First-principles data

compound & symmetry & functional & result \\
\hline
Ti$_{5}$P$_{3}$ & P6$_{3}$/mcm, No. 193 & r²SCAN & magnetic moment per formula unit 1.0 μB \\
Ca2Sc2InO2 & I4/mmm & r²SCAN & magnetic moment 1.70 μB/formula unit \\